monoclinic CrAlNa$_{2}$O$_{4}$ (space group P2/m) by r2SCAN+U -> effective electron mass in the b direction 1.4 mₑ, electron mass 2° off the a-axis 1.9 mₑ, electron effective mass at 2° from c* 6.1 mₑ
kotulskite (PdTe), -0.5% biaxial strain in the (0001) plane by N12 -> lowest q = 0 optical phonon frequency ν$_{opt}$ (minus sign if imaginary) 82.54 1/cm
CuMg2GaS4 (space group I-42m) by Boltzmann equation in the hybrid HSE06 -> coherence fraction κ$_{C}$/κ$_{L}$ at 300 K (HSE06, BTE) 3.33 %, κ$_{L}$ anisotropy (max/min) at 300 K from the HSE06 phonon BTE 1.09, lowest directional lattice thermal conductivity at 300 K from the Boltzmann transport equation with HSE06 5.40 W/m-K, mean frequency-normalised phonon linewidth at 300 K from HSE06 Boltzmann transport 2.52 %, Tr(κ$_{ph}$)/3 at 300 K at the HSE06 level 5.72 W/m-K
tetragonal Pd$_{2}$RhYB (space group P4/mmm) by r2SCAN -> orbital-resolved DOS at E$_{F}$ for Y 4d (eV⁻¹ per Y atom) 0.35, orbital-resolved DOS at E$_{F}$ for Rh 4d (eV⁻¹ per Rh atom) 0.70, orbital-resolved DOS at E$_{F}$ for Pd 4d (eV⁻¹ per Pd atom) 0.40, orbital-resolved DOS at E$_{F}$ for B 2p (eV⁻¹ per B atom) 0.75